DFT results

Q: What does EAM (force field) give for MgCu2-type ZrFe2?
A: The unit cell volume (Z = 8) is 328.2 Å³ and the volume per atom is 13.67 Å³.

Task: estimate the DFT (PBEsol) result for Sc2InS (P63/mmc).
Answer: conventional cell volume 162.4 Å³ and number of formula units Z 2

Q: What does DFT (r2SCAN) give for PdCu2Ga (P4/mmm)?
A: The volume of the conventional unit cell (4 atoms) is 52.03 Å³ and the volume per atom is 13.01 Å³.

Q: What does DFT-LDA give for VPtAl2 (P4/mmm)?
A: The unit-cell volume is 54.77 Å³ and the number of atoms in the cell is 4.

Q: What does hybrid DFT (HSE06) give for HgMg3S3Se (R3m)?
A: The unit cell volume (hexagonal axes) is 584.9 Å³ and the number of formula units Z is 3.

Q: What does rVV10 give for C8H18As2O4 (C2/m)?
A: The unit cell volume is 671.4 Å³, the number of formula units Z is 2 and the volume per atom is 10.49 Å³.

Q: What does r2SCAN+rVV10 give for Sn3MoS6Se2 (P3m1)?
A: The unit cell volume (Z = 1) is 272.3 Å³.

Q: What does DFT (r2SCAN) give for Th3Ru2Al4 (P-6)?
A: The unit cell volume (Z = 1) is 189.8 Å³.